Calculated properties

(001)-oriented Pd₃Ag₈ surface (C2/m), d_slab = 9.8 Å; EAM (force field); surface energy: 1.36 J/m²
(112)-oriented Au₂RhIn surface (P4/mmm); r²SCAN; surface energy: 1.06 J/m²
Zn18TaW17N36 (P-6m2), (0001) surface; r²SCAN; surface energy: 1.89 J/m²
(110)-oriented Co₃Ga₂Al surface (P4/mmm), outermost layer Co₃Ga₂Al, subsurface Co₃Ga₂Al; r²SCAN; surface energy: 1.81 J/m²
Zr4SiAs (Pmc21), (011) surface; r²SCAN; surface energy: 1.67 J/m²
(213)-oriented PrFeGe₃ surface (I4mm); r²SCAN; surface energy: 1.09 J/m²
(310)-oriented beta-silver molybdate surface; r²SCAN+rVV10; surface energy: 0.67 J/m²
(01-12)-oriented Chevrel-phase LaMo₆Se₈ surface, outermost layer a half layer of Se, subsurface Mo; r²SCAN; surface energy: 0.56 J/m²
ThAu2In (Fm-3m), (100) surface, ending in half a plane of Au over ThIn; r²SCAN; surface energy: 1.20 J/m²
(10-10)-oriented D019 TiCo₃ surface; r²SCAN; surface energy: 2.27 J/m²
(001)-oriented B1 yttrium monoselenide surface, d_slab = 11.4 Å; WC (remark: doubtful: it includes the strain energy of another functional's geometry); surface energy: 0.57 J/m²
(100)-oriented CuAl surface (Pmma); r²SCAN; surface energy: 0.80 J/m²